Simulation summary

With r²SCAN, we obtain for the (10-11) face of Ti13Ir8Sn3O3 (space group R-3m) a γ_surf of 1.89 J m⁻².

With r²SCAN shifted to the HSE06 gap, we obtain for Ca2(O2)F2 (space group C2/m) a refractive index at 589 nm for light polarized along b of 1.54, a real part of the refractive index at 589 nm with the electric field 45° off the a axis of 1.57 and a refractive index (589 nm, 37° from c) of 1.66.

Calculations on LaRuZn4 (space group Cmmm) with r²SCAN yield an orbital-resolved DOS at E_F for La 5d (eV⁻¹ per La atom) of 0.59, an orbital-resolved DOS at E_F for La 4f (eV⁻¹ per La atom) of 0.17, an orbital-resolved DOS at E_F for Ru 4d (eV⁻¹ per Ru atom) of 0.83 and an orbital-resolved DOS at E_F for Zn 3d (eV⁻¹ per Zn atom) of 0.006.

With r²SCAN, we obtain for BaMg2Sn (space group I4/mmm) a magnetic moment per atom of 0.00 μ_B/atom.

With r²SCAN, intrinsic part, bands filled at 300 K, we obtain for Pt3Tl2Sb (space group P6/mmm) a r2SCAN SHC of 918 ħ/e S/cm and a collinear spin Hall conductivity from r2SCAN with spins parallel to the spin current of 229 ħ/e S/cm.

Calculations on Mg7Pt2Au2 (space group I4/mmm) with r²SCAN, for the best-conducting or the mean polarisation yield a lowest plasmon energy for the most conductive or the average polarisation of 9.08 eV.

With r²SCAN and HSE06, we obtain for Gd(SeO3)Cl (space group Pnma) a largest ω_LO among the polar modes of 901 cm⁻¹.

With r²SCAN, we obtain for Au6Sn2Bi (space group C2/c) a Bader partial charge averaged over Au sites of -0.37 e, a Bader partial charge averaged over Sn sites of 0.80 e and a Bader partial charge averaged over Bi sites of 0.61 e.

Calculations on Cu2(SeH)Se (space group C2/m) with r²SCAN+rVV10 yield an ε_1 at 633 nm of 1.9 and an optical dielectric constant (imaginary part, 633 nm) of 1.8.

Calculations on ordered AlP0.5As0.5 (space group R-3m) with GFN1-xTB (tight binding) yield a lowest zone-centre optic mode frequency (negative when imaginary) of 25.65 cm⁻¹.

Calculations on Al5GaP4As2 (space group Cm) with HSE yield a calculated E_gap of 2.07 eV.

With r²SCAN+SOC, we obtain for C8H14N4O6P2 (space group P-1) a SOC-induced valence-band spin splitting of 0.00 meV, a valence-band spin-splitting coefficient α of 0.00 eV Å, a CB spin splitting of 0.00 meV and a conduction-band spin-splitting constant α of 0.00 eV Å.

Calculations on Li4H2Te3 (space group P-3m1) with r²SCAN+D4 yield a magnetic moment per atom of 0.00 μ_B/atom.

Calculations on Mg4Sb2O9 (space group P-3c1) (at 300 K) with r²SCAN yield a phonon thermal conductivity (κ_ph) of 11 W m⁻¹ K⁻¹, an isotopically pure κ_ph of 11 W m⁻¹ K⁻¹, a lattice thermal conductivity κ_L for 100 nm grains of 6.1 W m⁻¹ K⁻¹, a phonon thermal diffusivity of 3.9 mm²/s, a volumetric specific heat at constant volume of 2.80 MJ/(m³ K) and a heat-capacity-weighted relative anharmonic linewidth (% of phonon frequency) of 1.1.

Calculations on Bi4AuTe7 (space group P-3m1) with r²SCAN+rVV10 yield an absorption cross section per unit volume of a small sphere in water from 400 to 700 nm of 6.7 μm²/μm³ and an absorption cross section per unit volume of a small sphere in water from 700 to 1350 nm of 1.8 μm²/μm³.

With r²SCAN+SOC, we obtain for Li2CaSnBr6 (space group R3) a SOC-induced valence-band spin splitting of 60 meV, a CB spin splitting of 20 meV and a conduction-band spin-splitting constant α of 0.27 eV Å.